DFT results

Q: What does BEEF-vdW give for B6O [R-3m]?
A: The bulk modulus B_0 is 226 GPa.
As measured, B6O (R-3m) has a bulk modulus of 228 GPa.

Task: estimate the r2SCAN+rVV10 result for tetragonal FrKPo4 [P4/mmm, no. 123].
Answer: absorptive part of the interband relative permittivity at 0.5 eV 2.1, absorptive part of the interband relative permittivity at 0.75 eV 0.54, absorptive part of the interband relative permittivity at 1 eV 0.27, absorptive part of the interband relative permittivity at 1.25 eV 0.18, absorptive part of the interband relative permittivity at 1.5 eV 0.14 and absorptive part of the interband relative permittivity at 2 eV 0.12

Q: What does r²SCAN give for monoclinic B10Ba2H2Na2O19 [C2, no. 5] (at 300 K)?
A: The phonon frequency at 50% of cumulative κ_lat (grain size 100 nm) is 68 1/cm and the phonon frequency at 90% of cumulative κ_lat (grain size 100 nm) is 426 1/cm.

Task: estimate the r2SCAN + spin-orbit coupling result for holes in HgSnS [P21/m] (remark: The undoped crystal's own electrons and holes change the coefficient by 10 μV/K or more up to 10²⁰ per cm³ at 300 K, up to 10²⁰ at 600 K and up to 10²⁰ at 900 K, and the second set's often at heavier doping and lower temperature too. Those values hang on the overlap, and on giving electrons and holes the same relaxation time. r2SCAN can close a real gap. HSE06 gives these bands no gap).
Answer: maximum S²σ/τ at 300 K 9.3 ×10¹⁰ W/(m K² s), maximum S²σ/τ at 600 K 21 ×10¹⁰ W/(m K² s) and maximum S²σ/τ at 900 K 29 ×10¹⁰ W/(m K² s)

Q: What does r²SCAN give for orthorhombic PdPt4V3 [Pmmm, no. 47]?
A: The plasma frequency is 2.88 eV, the rms Fermi velocity ⟨v_F²⟩^(1/2) is 2.58 ×10⁵ m/s, the ρ_0 × λ is 17.2 ×10⁻¹⁶ Ω m², the min. plasma freq. is 2.53 eV, the Drude plasma energy (maximum over directions) is 3.08 eV and the ρλ product along the best axis is 15.0 ×10⁻¹⁶ Ω m².

Q: What does LDA give for tetragonal AsCa4OSb [I4mm, no. 107] (remark: doubtful)?
A: The one-third of the trace of the high-frequency dielectric tensor is 8.775 and the directionally averaged long-wavelength refractive index is 2.962.

Q: What does r²SCAN give for rhombohedral SSe4Zn5 [R3m, no. 160] (remark: signs depend on the cell's orientation)?
A: The e15 is 0.01 C/m2, the e22 is 0.01 C/m2, the e31 is 0.01 C/m2 and the e33 is -0.04 C/m2.

Task: estimate the BEEF-vdW result for tetragonal AlCo4In5Ni2 [I4/mmm, no. 139].
Answer: cell volume per atom 15.0 Å3/atom

Task: estimate the r2SCAN+rVV10 shifted to the HSE06 gap result for orthorhombic I4Nb [Cmc21, no. 36].
Answer: refractive index along the a axis at 589 nm 3.54, refractive index n_b at 589 nm 3.54 and n (E ∥ c, λ = 589 nm) 4.45

Task: estimate the r2SCAN+rVV10 result for orthorhombic BaBiSn [Cmcm, no. 63].
Answer: unscreened free-carrier plasma energy ħω_p 3.41 eV, unscreened plasma energy (minimum over polarisation directions) 1.74 eV, lowest volume plasmon energy E_p 10.92 eV, Q_LSP (−ε′/ε″) at 633 nm 0.04 and total solar absorptance of an opaque surface 43 %

Task: estimate the r²SCAN result for T′-Sm2CuO4 [I4/mmm].
Answer: M_tot (excl. 4f) 0.00 μB per formula unit

Q: What does r2SCAN+U give for Cs2AgCeI6 [Fm-3m]?
A: The highest I NQR frequency is 90.6 MHz.

Task: estimate the r2SCAN+rVV10 result for monoclinic C22H13F [P21, no. 4].
Answer: electron effective mass along [010] 1.6 m_0 and effective electron mass at 5° to the a direction 15 m_0

Task: estimate the PET-MAD-S 1.6 (machine-learned potential) result for chalcopyrite CuGaTe2 [I-42d].
Answer: formation energy per atom -0.36 eV per atom
Measurements on it find a formation enthalpy of -168.2 kJ/mol.

Task: estimate the r²SCAN result for MgCdS2 [R3m] (remark: signs depend on the cell's orientation).
Answer: d15 4.5 pC/N, d22 4.8 pC/N, d31 3.1 pC/N and d33 -6.2 pC/N

Task: estimate the r2SCAN+rVV10 result for KInSnCl4 [I4mm].
Answer: shortest In–Cl bond length 2.64 Å, shortest Sn–Cl bond length 2.69 Å and shortest K–Cl bond length 3.06 Å

Q: What does r2SCAN+rVV10 give for C15H17BrO3S [P-1]?
A: The absolute value of the nuclear quadrupole coupling constant of bromine is 548 MHz and the highest Br NQR frequency is 274 MHz.

Q: What does r²SCAN give for η-carbide CNb4Ni2?
A: The vibrational free energy at 50 K is 45 meV/atom, the vibrational free energy at 100 K is 43 meV/atom, the vibrational free energy at 200 K is 28 meV/atom, the vibrational free energy at 298 K is 5 meV/atom, the vibrational free energy at 600 K is -108 meV/atom and the vibrational free energy at 1000 K is -316 meV/atom.

Task: estimate the r²SCAN result for tetragonal AuTaTi2 [P4/mmm, no. 123].
Answer: volume-normalised absorption cross-section of a small spherical particle in water over 400–700 nm 15 μm²/μm³ and volume-normalised absorption cross-section of a small spherical particle in water over 700–1350 nm 5.0 μm²/μm³

Task: estimate the DD-RSH-CAM result for the hydrogen interstitial in trigonal Al2Mg2S5 [P-3m1, no. 164].
Answer: charge-state transition level (-/+) referenced to the VBM 1.92 eV and charge-state transition level (-/+) under the CBM 1.74 eV

Task: estimate the HSE06 result for the (1 0 2) face of α-O3W [P4/ncc, no. 130] (outermost layer O, subsurface O and W, from the bulk band edges).
Answer: surface ionization potential (IP) 9.92 eV

Task: estimate the r2SCAN+rVV10 result for triclinic C4H12F4O2S2Sn2 [P-1, no. 2] (at 4.5 GPa) (remark: doubtful).
Answer: hole effective mass (harmonic mean over directions) 1.752 m_0

Task: estimate the HSE06 + spin-orbit coupling result for orthorhombic As2K2Pd [Cmcm, no. 63].
Answer: Seebeck coefficient S_a of the undoped material at 900 K -666 μV K⁻¹, b-axis Seebeck coefficient α_b (undoped, T = 900 K) 135 μV K⁻¹ and thermoelectric power of the undoped crystal parallel to the c axis at 900 K 824 μV K⁻¹

Q: What does r2SCAN+U give for ludwigite-type B2Ni5O10Sn [Pnma, no. 62]?
A: The Curie–Weiss temperature is -36 K.

Task: estimate the r²SCAN result for trigonal AlBe5Ni12Si6 [P3, no. 143].
Answer: formation energy per atom -0.51 eV per atom

Q: What does r2SCAN with HSE06 band edges give for nitrogen incorporated on the sulfur sublattice in orthorhombic Mg2SSe2Zn [Cmc21, no. 36] (in the growth that favours it most) (remark: further charges may be stable)?
A: The formation energy in the +3 charge state with the Fermi level at the valence band maximum is 3.05 eV, the formation energy in the +2 charge state with the Fermi level at the valence band maximum is 2.64 eV, the formation energy in the 0 charge state with the Fermi level at the valence band maximum is 2.46 eV and the formation energy in the -1 charge state with the Fermi level at the valence band maximum is 3.30 eV.

Q: What does r2SCAN+rVV10 give for triclinic C22H26N4O4 [P-1, no. 2]?
A: The average QTAIM atomic volume of C is 9.2 Å^3, the average QTAIM atomic volume of H is 5.9 Å^3, the average QTAIM atomic volume of O is 17.1 Å^3 and the average QTAIM atomic volume of N is 12.7 Å^3.

Task: estimate the r²SCAN result for monoclinic MoV2 [C2/m, no. 12].
Answer: Re ε_r at 633 nm wavelength -1.4 and imaginary relative permittivity (2nk) at 633 nm 29

Q: What does r2SCAN+D3(BJ) give for rhombohedral HSi [R-3m, no. 166]?
A: The unit cell dimension a is 3.865 Å, the lattice constant c is 14.60 Å, the mass density is 1.534 g/cm^3 and the ⟨d_NN⟩ is 1.487 Å.

Q: What does r²SCAN give for orthorhombic LaRh3Sn2 [Imma, no. 74]?
A: The 5d-projected electron count per La site in the occupied bands is 1.9, the normalized first moment of the occupied La 5d projected density of states about E_F is -2.59 eV, the 4f-projected electron count per La site in the occupied bands is 0.2, the normalized first moment of the occupied La 4f projected density of states about E_F is -1.89 eV, the 4d-projected electron count per Rh site in the occupied bands is 8.5 and the normalized first moment of the occupied Rh 4d projected density of states about E_F is -2.41 eV.

Q: What does rVV10 give for GeSb2Te4 [R3m]?
A: The computed maximum gap around the Fermi energy is 0.322 eV and the computed HOMO-LUMO gap is 0.322 eV.

Q: What does r2SCAN+rVV10 give for rhombohedral Au6Ba8Sr [R-3, no. 148]?
A: The formation energy per atom is -0.58 eV per atom.